Simulation summary

trigonal In2SeS2 (P-3m1) | HSE06 + spin-orbit coupling | S_undoped(600 K) with DOS scattering -860 uV/K | S_undoped(900 K) with DOS scattering -577 uV/K
orthorhombic InNaK2As2 (Ibam) | HSE06 + spin-orbit coupling | S_undoped(900 K) with DOS scattering -734 uV/K
monoclinic AuAgTeSe3 (P21/m) | HSE06 + spin-orbit coupling | S_undoped(300 K) with DOS scattering -26 uV/K | S_undoped(600 K) with DOS scattering -32 uV/K | S_undoped(900 K) with DOS scattering -5 uV/K
hexagonal TaBaSe3 (P63/mmc) | r2SCAN + spin-orbit coupling (remark: The undoped crystal's own electrons and holes change the coefficient by 10 μV/K or more up to 10²¹ per cm³ at 300 K, up to 10²¹ at 600 K and up to 10²¹ at 900 K, and the second set's often at heavier doping and lower temperature too. Those values, of which some even have their sign reversed, hang on the overlap, and on giving electrons and holes the same relaxation time. r2SCAN can close a real gap) | S_undoped(300 K) with DOS scattering 28 uV/K | S_undoped(600 K) with DOS scattering 53 uV/K | S_undoped(900 K) with DOS scattering 68 uV/K
rhombohedral YLaO2 (R-3m) | r2SCAN + spin-orbit coupling (remark: The undoped crystal's own electrons and holes change the coefficient by 10 μV/K or more up to 10²⁰ per cm³ at 300 K, up to 10²¹ at 600 K and up to 10²¹ at 900 K, and the second set's often at heavier doping and lower temperature too. Those values, of which some even have their sign reversed, hang on the overlap, and on giving electrons and holes the same relaxation time. r2SCAN can close a real gap. HSE06 gives these bands no gap) | S_undoped(300 K) with DOS scattering -17 uV/K | S_undoped(600 K) with DOS scattering 7 uV/K | S_undoped(900 K) with DOS scattering 30 uV/K
orthorhombic In2AgSbTe2 (Cmc21) | r2SCAN + spin-orbit coupling (remark: The undoped crystal's own electrons and holes change the coefficient by 10 μV/K or more up to 10¹⁸ per cm³ at 300 K, up to 10¹⁹ at 600 K and up to 10²⁰ at 900 K, and the second set's often at heavier doping and lower temperature too. Those values, of which some even have their sign reversed, hang on the gap, and on giving electrons and holes the same relaxation time. r2SCAN usually makes a gap too narrow. HSE06 gives these bands a gap of 0.35 eV) | S_undoped(300 K) with DOS scattering -309 uV/K | S_undoped(600 K) with DOS scattering -155 uV/K | S_undoped(900 K) with DOS scattering -112 uV/K
hexagonal NiMoP2 (P63/mmc) | HSE06 + spin-orbit coupling | S_undoped(600 K) with DOS scattering 13 uV/K | S_undoped(900 K) with DOS scattering 17 uV/K
tetragonal CuNaO (I4/mmm) | r2SCAN + spin-orbit coupling (remark: The holes are so heavy that they may hop rather than move in bands, which the calculation assumes) | S_undoped(900 K) with DOS scattering -934 uV/K
orthorhombic InAsSe3 (Cmc21) | r2SCAN + spin-orbit coupling (remark: The undoped crystal's own electrons and holes change the coefficient by 10 μV/K or more up to 10¹⁸ per cm³ at 900 K, and the second set's often at heavier doping and lower temperature too. Those values hang on the gap, and on giving electrons and holes the same relaxation time. r2SCAN usually makes a gap too narrow. HSE06 gives these bands a gap of 1.12 eV) | S_undoped(600 K) with DOS scattering -650 uV/K | S_undoped(900 K) with DOS scattering -427 uV/K
rhombohedral Au3Rb3Sb2 (R-3m) | r2SCAN + spin-orbit coupling (remark: The undoped crystal's own electrons and holes change the coefficient by 10 μV/K or more up to 10¹⁸ per cm³ at 900 K, and the second set's often at heavier doping and lower temperature too. Those values hang on the gap, and on giving electrons and holes the same relaxation time. r2SCAN usually makes a gap too narrow. HSE06 gives these bands a gap of 1.46 eV) | S_undoped(900 K) with DOS scattering -645 uV/K
orthorhombic InAgSeS (I212121) | HSE06 + spin-orbit coupling | S_undoped(900 K) with DOS scattering -684 uV/K
tetragonal TiAg4Se4 (I-42m) | r2SCAN + spin-orbit coupling (remark: The undoped crystal's own electrons and holes change the coefficient by 10 μV/K or more up to 10¹⁸ per cm³ at 900 K, and the second set's often at heavier doping and lower temperature too. Those values hang on the gap, and on giving electrons and holes the same relaxation time. r2SCAN usually makes a gap too narrow) | S_undoped(900 K) with DOS scattering 280 uV/K
tetragonal ordered AlAs0.5P0.5 (I-42d) | r2SCAN + spin-orbit coupling | S_undoped(900 K) with DOS scattering -776 uV/K
rhombohedral hafnium disulfide (R-3m) | HSE06 + spin-orbit coupling | S_undoped(900 K) with DOS scattering -220 uV/K
monoclinic BiAgBaTe3 (P21/m) | HSE06 + spin-orbit coupling | S_undoped(300 K) with DOS scattering -872 uV/K | S_undoped(600 K) with DOS scattering -459 uV/K | S_undoped(900 K) with DOS scattering -312 uV/K
monoclinic Pd4Zr2HfAs4 (Pm) | r2SCAN + spin-orbit coupling (remark: The undoped crystal's own electrons and holes change the coefficient by 10 μV/K or more up to 10²⁰ per cm³ at 300 K, up to 10²¹ at 600 K and up to 10²¹ at 900 K, and the second set's often at heavier doping and lower temperature too. Those values, of which some even have their sign reversed, hang on the overlap, and on giving electrons and holes the same relaxation time. r2SCAN can close a real gap. HSE06 gives these bands no gap) | S_undoped(300 K) with DOS scattering 7 uV/K | S_undoped(600 K) with DOS scattering 12 uV/K | S_undoped(900 K) with DOS scattering 17 uV/K
AgIn5Se4S4 (P-42m) | HSE06 + spin-orbit coupling | S_undoped(900 K) with DOS scattering -634 uV/K
ZrZn (Pm-3m) | HSE06 + spin-orbit coupling | S_undoped(300 K) with DOS scattering -4 uV/K | S_undoped(600 K) with DOS scattering -3 uV/K | S_undoped(900 K) with DOS scattering -2 uV/K
γ′-gallium selenide | HSE06 + spin-orbit coupling | S_undoped(900 K) with DOS scattering -766 uV/K
BaMg2Pb2 (P4/nmm) | HSE06 + spin-orbit coupling | S_undoped(600 K) with DOS scattering -57 uV/K | S_undoped(900 K) with DOS scattering -70 uV/K
cubic Ca6Si2O (Fm-3m) | HSE06 + spin-orbit coupling | S_undoped(600 K) with DOS scattering -594 uV/K | S_undoped(900 K) with DOS scattering -387 uV/K
orthorhombic BiSr3As (Pmmn) | r2SCAN + spin-orbit coupling (remark: The undoped crystal's own electrons and holes change the coefficient by 10 μV/K or more up to 10¹⁹ per cm³ at 900 K, and the second set's often at heavier doping and lower temperature too. Those values hang on the gap, and on giving electrons and holes the same relaxation time. r2SCAN usually makes a gap too narrow. HSE06 gives these bands a gap of 0.89 eV) | S_undoped(600 K) with DOS scattering -237 uV/K | S_undoped(900 K) with DOS scattering -118 uV/K
BaBi2O5 (Cmcm) | r2SCAN + spin-orbit coupling (remark: The undoped crystal's own electrons and holes change the coefficient by 10 μV/K or more up to 10²⁰ per cm³ at 300 K, up to 10²¹ at 600 K and up to 10²¹ at 900 K, and the second set's often at heavier doping and lower temperature too. Those values, of which some even have their sign reversed, hang on the overlap, and on giving electrons and holes the same relaxation time. r2SCAN can close a real gap. HSE06 gives these bands no gap) | S_undoped(300 K) with DOS scattering -35 uV/K | S_undoped(600 K) with DOS scattering -38 uV/K | S_undoped(900 K) with DOS scattering -33 uV/K
monoclinic ordered In0.25Ga0.75N (Cm) | r2SCAN + spin-orbit coupling | S_undoped(900 K) with DOS scattering -754 uV/K
monoclinic AuCsSe3 (C2/c) | r2SCAN + spin-orbit coupling (remark: The undoped crystal's own electrons and holes change the coefficient by 10 μV/K or more up to 10¹⁸ per cm³ at 900 K, and the second set's often at heavier doping and lower temperature too. Those values hang on the gap, and on giving electrons and holes the same relaxation time. r2SCAN usually makes a gap too narrow. HSE06 gives these bands a gap of 1.71 eV) | S_undoped(600 K) with DOS scattering -859 uV/K | S_undoped(900 K) with DOS scattering -553 uV/K
monoclinic Ag5YBa2S6 (C2/m) | r2SCAN + spin-orbit coupling | S_undoped(900 K) with DOS scattering -787 uV/K
monoclinic CuYCaTe3 (P21/m) | HSE06 + spin-orbit coupling | S_undoped(600 K) with DOS scattering -344 uV/K | S_undoped(900 K) with DOS scattering -347 uV/K
cubic BeHg3Te4 (P-43m) | r2SCAN + spin-orbit coupling (remark: The undoped crystal's own electrons and holes change the coefficient by 10 μV/K or more up to 10¹⁹ per cm³ at 600 K and up to 10¹⁹ at 900 K, and the second set's often at heavier doping and lower temperature too. Those values, of which some even have their sign reversed, hang on the gap, and on giving electrons and holes the same relaxation time. r2SCAN usually makes a gap too narrow. HSE06 gives these bands a gap of 0.63 eV) | S_undoped(300 K) with DOS scattering -415 uV/K | S_undoped(600 K) with DOS scattering -190 uV/K | S_undoped(900 K) with DOS scattering -126 uV/K
orthorhombic silicon phosphide (Cmc21) | HSE06 + spin-orbit coupling | S_undoped(900 K) with DOS scattering -440 uV/K
tetragonal CdBaPF (P4/nmm) | HSE06 + spin-orbit coupling | S_undoped(900 K) with DOS scattering -956 uV/K
hexagonal rubidium antimonide | r2SCAN + spin-orbit coupling (remark: The undoped crystal's own electrons and holes change the coefficient by 10 μV/K or more up to 10¹⁹ per cm³ at 600 K and up to 10²⁰ at 900 K, and the second set's often at heavier doping and lower temperature too. Those values, of which some even have their sign reversed, hang on the gap, and on giving electrons and holes the same relaxation time. r2SCAN usually makes a gap too narrow. HSE06 gives these bands a gap of 0.59 eV) | S_undoped(300 K) with DOS scattering -640 uV/K | S_undoped(600 K) with DOS scattering -274 uV/K | S_undoped(900 K) with DOS scattering -171 uV/K
cubic TaAg3Te4 (P-43m) | r2SCAN + spin-orbit coupling | S_undoped(900 K) with DOS scattering 662 uV/K